With WC, we obtain for Ag2BC2 in #139 a near-Fermi-level density of states (DOS, window half-width ≈ 0.2 eV) of 0.346 states/eV per atom.
Calculations on disilicon hexaiodide in #148 with r2SCAN+D4 yield a crystal density of 4.00 g/cm3 and an energy relative to the most stable decomposition products of -18 meV/atom.
Calculations on BaCa(OCN)4 in I-4 with DFT-r2SCAN yield a computed direct band gap of 5.18 eV.
With r2SCAN+rVV10, we obtain for RbK2Br3 in #87 a net spin moment of 0.00 μB/atom.
With r2SCAN+D4, we obtain for BiScS2I2 in P21/m a heat of formation of -1.16 eV per atom.
With an optimally tuned hybrid (PBE-based), we obtain for K6CdO4 in P63mc a tuned percentage of short-range HF exchange of 23.3 % and a spatial spread of the Wannier orbital on which the hybrid functional is tuned of 4.63 Å².
Calculations on sodium tetrathiovanadate in #217 with r2SCAN+rVV10 yield a lowest zone-centre optical mode frequency of 81 1/cm, a highest zone-centre vibrational frequency including the LO shift of 495 1/cm and a mean wavenumber of the polar vibrational modes of 97 1/cm.
Calculations on Ca3Pd2PtP3 in #189 with DFT-r2SCAN yield a computed band gap of 0.00 eV.